DFT results

Task: estimate the HSE06 with r2SCAN's spin-orbit shift result for 1L-MoSSe/1L-WSi2N4.
Answer: calculated bandgap of WSi2N4 2.730 eV and calculated bandgap of MoSSe 1.938 eV

Task: estimate the HSE06 with r2SCAN's spin-orbit shift result for GaS on BiI3.
Answer: calculated bandgap of BiI3 2.164 eV and calculated bandgap of GaS 3.297 eV

Task: estimate the HSE06 with r2SCAN's spin-orbit shift result for 1L-MgAl2S4/1L-SnSb2Te4.
Answer: calculated bandgap of SnSb2Te4 0.585 eV and calculated bandgap of MgAl2S4 3.02 eV

Task: estimate the HSE06 with r2SCAN's spin-orbit shift result for 1L-MoSTe/1L-BiOI (remark: unreliable, as it has next to no gap).
Answer: calculated bandgap of BiOI 2.01 eV and calculated bandgap of MoSTe 1.49 eV

Q: What does HSE06 with r2SCAN's spin-orbit shift give for 1L-GeS/1L-GaSe?
A: The calculated bandgap of GaSe is 2.98 eV and the calculated bandgap of GeS is 2.38 eV.

Q: What does HSE06 with r2SCAN's spin-orbit shift give for 1L-GaS/1L-phosphorene?
A: The calculated bandgap of phosphorene is 1.554 eV and the calculated bandgap of GaS is 3.297 eV.

Q: What does HSE06 with r2SCAN's spin-orbit shift give for 1L-HfS2/1L-MoTeSe?
A: The calculated bandgap of MoTeSe is 1.59 eV and the calculated bandgap of HfS2 is 2.01 eV.

Task: estimate the HSE06 with r2SCAN's spin-orbit shift result for 1L-In2Se3-tet/1L-BiI3.
Answer: calculated bandgap of BiI3 2.16 eV and calculated bandgap of In2Se3-tet 1.50 eV

Task: estimate the HSE06 with r2SCAN's spin-orbit shift result for 1L-PtTeS/1L-TiNBr.
Answer: calculated bandgap of TiNBr 1.597 eV and calculated bandgap of PtTeS 1.230 eV

Q: What does HSE06 with r2SCAN's spin-orbit shift give for Mo0.75W0.25Se2 on MoSeTe?
A: The calculated bandgap of MoSeTe is 1.592 eV and the calculated bandgap of Mo0.75W0.25Se2 is 1.776 eV.

Task: estimate the HSE06 with r2SCAN's spin-orbit shift result for 1L-PtSeTe/1L-MoSSe.
Answer: calculated bandgap of MoSSe 1.94 eV and calculated bandgap of PtSeTe 1.13 eV

Task: estimate the HSE06 with r2SCAN's spin-orbit shift result for CaFI on WSe2.
Answer: calculated bandgap of WSe2 1.72 eV and calculated bandgap of CaFI 5.25 eV